When tetragonal CsPbBr3 (caesium lead bromide) (I4/mcm) is calculated with PET-OMat-S (machine-learned potential), the energy relative to the Pm-3m phase is -14.28 meV/atom.